TaIr2Co (#40)
functional: PBEsol
volume of the conventional unit cell (Z = 4): 220.4 Å³

Ni13In9 (#12)
functional: r²SCAN
volume of the conventional unit cell: 637.6 Å³
number of atoms in the cell: 44

LiFeC2O6 (R32)
functional: PET-OMat-S (machine-learned potential)
volume of the conventional unit cell (hexagonal axes, Z = 3): 302.7 Å³

V5W2 (#166)
functional: r²SCAN
volume of the conventional unit cell (hexagonal axes): 293.5 Å³
number of formula units Z: 3

TbAgOSe (P4/nmm)
functional: r²SCAN
volume of the conventional unit cell (Z = 2): 146.8 Å³
volume per atom: 18.35 Å³

InGa2Sb3 (Imm2)
functional: PBEsol
volume of the conventional unit cell: 365.8 Å³
number of formula units Z: 2
volume per atom: 30.49 Å³

RbScTe2 (#166)
functional: PBEsol
volume of the conventional unit cell (hexagonal axes): 393.5 Å³
number of atoms in the cell: 12
volume per atom: 32.79 Å³

HfNbO4 (#7)
functional: PBEsol
volume of the conventional unit cell (Z = 2): 127.4 Å³

W2Hf2C3 (#12)
functional: r²SCAN
volume of the conventional unit cell (Z = 2): 177.1 Å³

YCoGa2 (#65)
functional: r²SCAN
volume of the conventional unit cell (16 atoms): 286.7 Å³
volume per atom: 17.92 Å³

MnCr2SnO6 (#146)
functional: r²SCAN
volume of the conventional unit cell (hexagonal axes): 321.2 Å³
number of formula units Z: 3

TiNbO4 (#29)
functional: PBE
volume of the conventional unit cell: 282.5 Å³
number of atoms in the cell: 24

Pt3Ag7 (#12)
functional: r²SCAN
volume of the conventional unit cell (20 atoms): 330.5 Å³

MgS (#136)
functional: optB88-vdW
volume of the conventional unit cell (Z = 4): 189.6 Å³

BaSrHf2O6 (#121)
functional: PBE
volume of the conventional unit cell: 286.7 Å³
number of formula units Z: 2

MgAg2SnTe4 (#121)
functional: HSE06
volume of the conventional unit cell: 539.5 Å³
number of atoms in the cell: 16

TaWN2 (#156)
functional: SevenNet-l3i5 (machine-learned potential)
volume of the conventional unit cell (4 atoms): 50.00 Å³

LiCN (Pmmn)
functional: r²SCAN
volume of the conventional unit cell (Z = 2): 71.33 Å³

Tl3BiTe4 (#139)
functional: r²SCAN
volume of the conventional unit cell (Z = 2): 539.5 Å³

Ti3InB (#221)
functional: HSE06
volume of the conventional unit cell: 79.41 Å³
number of atoms in the cell: 5
volume per atom: 15.88 Å³

Mg3HgS3Te (#25)
functional: r2SCAN+SOC
volume of the conventional unit cell: 205.2 Å³
number of formula units Z: 1

MgZnC (F-43m)
functional: r²SCAN
volume of the conventional unit cell: 144.7 Å³
number of atoms in the cell: 12

In4GeTe3S (#205)
functional: r2SCAN+rVV10
volume of the conventional unit cell (Z = 8): 2121 Å³

NaO3 (#140)
functional: PBE
volume of the conventional unit cell: 409.1 Å³
number of formula units Z: 8
volume per atom: 12.78 Å³

NiAg2In (#139)
functional: PBEsol
volume of the conventional unit cell: 127.4 Å³
number of atoms in the cell: 8

Hf2Zr4Ni3Pt3Ge6 (#115)
functional: PBEsol
volume of the conventional unit cell: 320.3 Å³
number of formula units Z: 1

Co5Al7 (Amm2)
functional: PBEsol
volume of the conventional unit cell (24 atoms): 299.7 Å³

antiperovskite Sr3SnO (Pm-3m)
functional: GAM
volume of the conventional unit cell: 144.9 Å³
number of formula units Z: 1
volume per atom: 28.97 Å³

VOF2 (#9)
functional: r2SCAN+U
volume of the conventional unit cell (16 atoms): 201.1 Å³

CaYCuSe3 (#63)
functional: r²SCAN
volume of the conventional unit cell: 558.9 Å³
number of formula units Z: 4
volume per atom: 23.29 Å³

Zn2GaO2(AsO4) (Cmcm)
functional: r2SCAN+rVV10
volume of the conventional unit cell (80 atoms): 860.0 Å³

CaGeIn4O8 (R3m)
functional: r²SCAN
volume of the conventional unit cell (hexagonal axes, Z = 3): 582.1 Å³
volume per atom: 13.86 Å³